Calculations on the (10-11) surface of CoPdSb2 (space group P-3m1) (ending in half a plane of Co over Sb) with r²SCAN yield a directionally averaged tensile surface stress of 0.2 N/m.
Calculations on the (001) surface of orthorhombic PtSi (space group Pnma) (Si-terminated, with Pt beneath) with r²SCAN yield a directionally averaged tensile surface stress of 2.0 N/m.